Simulation summary

Q: What does r2SCAN meta-GGA give for Ca2LaIn3 (space group Cmmm, No. 65)?
A: The ΔE_hull is 6 meV per atom, the cohesive energy is 3.15 eV per atom, the total DOS at the Fermi energy is 0.43 per eV per atom, the γ_bare is 6.06 mJ/(mol K²) and the theoretical density is 5.33 g cm⁻³.

Task: estimate the PBEsol+DMFT result for Ti4Ni3 (space group P6/mmm, No. 191).
Answer: Sommerfeld coefficient γ 18.641 mJ/(mol K²)

Q: What does r2SCAN+DMFT at 600 K with a fixed double counting give for Ti2CuGa (space group P4/mmm)?
A: The magnetic-ion share of the DMFT DOS at the gap edge where that share is smaller (0 if gapless or if a wide band sets the gap) is 0.00 % and the electronic heat capacity coefficient by DMFT is 16 mJ/(mol K²).

Q: What does r2SCAN meta-GGA give for Ir5PtAl6 (space group Cmmm, No. 65)?
A: The ΔE_hull is 40 meV per atom, the cohesive energy is 6.25 eV per atom, the total DOS at the Fermi energy is 0.23 per eV per atom, the γ_bare is 6.5 mJ/(mol K²), the theoretical density is 13.4 g cm⁻³ and the formation enthalpy with spin-orbit coupling is -0.979 eV per atom.

Task: estimate the r2SCAN meta-GGA result for BaGeB2Se6 (space group P1, No. 1).
Answer: phonon contribution to the entropy (T = 50 K) 45 J/(mol K), phonon contribution to the entropy (T = 100 K) 121 J/(mol K), phonon contribution to the entropy (T = 200 K) 237 J/(mol K), phonon contribution to the entropy (T = 298 K) 320 J/(mol K), phonon contribution to the entropy (T = 600 K) 481 J/(mol K) and phonon contribution to the entropy (T = 1000 K) 605 J/(mol K)

Task: estimate the r2SCAN meta-GGA result for L12 Cu3Al.
Answer: minimum optical phonon frequency ω_min at the Γ point (imaginary modes negative) 166.3 cm-1, isotropically averaged linear thermal expansion coefficient (TEC) at 300 K 14.39 10⁻⁶/K, macroscopic Grüneisen parameter at 300 K 2.006, isobaric heat capacity Cp at T = 300 K 95.76 J/(mol K) and third-law entropy at 298.15 K 121.24 J/(mol K)
As measured, Cu3Al (phase not stated) has a heat capacity of 97.24 J/(mol K) (290 to 373 K, mean over 17-100 C).

Q: What does r2SCAN+U give for Ag2Mn(BO3)2 (space group R-3, No. 148)?
A: The heat capacity at constant volume (50 K) is 40 J/(mol K), the heat capacity at constant volume (100 K) is 84 J/(mol K), the heat capacity at constant volume (200 K) is 146 J/(mol K), the heat capacity at constant volume (298 K) is 184 J/(mol K), the heat capacity at constant volume (600 K) is 238 J/(mol K) and the heat capacity at constant volume (1000 K) is 260 J/(mol K).

Task: estimate the r2SCAN meta-GGA result for BaCoN3 (space group Cmcm, No. 63).
Answer: ΔE_hull 19 meV per atom, cohesive energy 4.62 eV per atom, total DOS at the Fermi energy 0.19 per eV per atom, γ_bare 2.20 mJ/(mol K²) and theoretical density 5.31 g cm⁻³